Compound; Symmetry; Case; Theory; Result
Co₄Ga; I4/m; in the ferromagnetic phase; DFT (PBEsol); "lattice parameter a 5.551 Å; cell length c 3.522 Å; D_calc 9.347 g/cm³; mean distance to the closest neighbouring atom 2.436 Å"
ordered Sr₀.₅Ca₀.₅AgF₃; P2₁/c; -; r2SCAN meta-GGA; "rigidity modulus 16.7 GPa; Young's modulus of elasticity 45.9 GPa; Poisson ratio 0.37; D_calc 4.75 g/cm³; inverse volume compressibility 59.2 GPa; elastic anisotropy index Aᵁ 0.91"